compound  symmetry  system  functional  remark  result
ordered Ba<sub>0.5</sub>Sr<sub>1.5</sub>Sn  Pmc2<sub>1</sub>  for T = 300 K  DFT (r2SCAN)  -  lattice thermal conductivity (a) 0.85 W/(m K); lattice thermal conductivity (b) 0.86 W/(m K); lattice thermal conductivity (c) 0.81 W/(m K)
VP<sub>4</sub>O<sub>12</sub>  C2/c  -  r2SCAN+U  -  net moment 0.0 μB/atom
yttrium scandate  Imma  -  DFT (r2SCAN)  -  gap slope with pressure 25.2 meV/GPa; calculated gap slope with log volume -4.11 eV; calculated least direct gap slope with log volume -4.11 eV; hydrostatic bulk modulus 163 GPa
LaV0.25Rh0.75O3  Pnma  random alloy  r2SCAN+U  -  mixing energy -0.4 meV/atom; interaction parameter -0.012 eV per shared site; density 7.39 g/cm³; volume above Vegard's law 0.1 %
Mn<sub>8</sub>BC<sub>3</sub>  P422  -  PET-OMat-S (machine-learned potential)  -  volume 9 Å³/atom
Cr<sub>13</sub>Mn<sub>3</sub>  Amm2  -  r2SCAN + SOC  -  magnetic anisotropy constant 0.035 MJ/m³; magnetic anisotropy energy 0.0030 meV per magnetic atom
Ti3BC3  P4/mmm  on the lattice of Sc3BC3  BLYP  -  density of states within about 0.2 eV of the Fermi level 0.434 states/eV per atom
Nb<sub>3</sub>B<sub>4</sub>  Immm  -  DFT (r2SCAN)  -  bulk modulus 284 GPa
ThNiAl  P-62m  -  DFT (r2SCAN)  -  electrons per atom (filled shells, Al 3p) 2.2; band centre from the Fermi level (filled shells, Al 3p) -2.60 eV
TiRuGe  Ima2  electrons as charge carriers  HSE06 + SOC  -  Seebeck coefficient at 300 K (doping 1e+18 per cm³) 5 μV/K; Seebeck coefficient at 300 K (doping 1e+19 per cm³) 5 μV/K; Seebeck coefficient at 300 K (doping 1e+20 per cm³) 5 μV/K; Seebeck coefficient at 300 K (doping 1e+21 per cm³) 1 μV/K
Mn2FeSi  Pmmm  -  DFT (PBEsol)  doubtful; without LO-TO splitting  top optical phonon 397 cm-1
HgZn<sub>4</sub>S<sub>3</sub>Se<sub>2</sub>  Imm2  -  DFT (r2SCAN)  -  hole mass (harmonic mean over directions) 0.328 m_e
Mg<sub>11</sub>Pd<sub>4</sub>Pt<sub>9</sub>  Cmmm  -  DFT (r2SCAN)  -  states at the Fermi level 0.22 per eV per atom
Rb<sub>2</sub>La<sub>2</sub>S<sub>3</sub>  R-3m  -  r2SCAN+rVV10  -  energy of formation -1.9 eV/atom
PbBa2SbAs  P2_1/m  -  r2SCAN+rVV10  -  mean Bader charge (Ba) 1.29 e; mean Bader charge (Pb) -0.08 e; mean Bader charge (Sb) -0.99 e; mean Bader charge (As) -1.52 e
La2MnVO6  P21/c  -  r2SCAN+U  -  energy above hull 0.0 meV/atom; density 6.38 g/cm³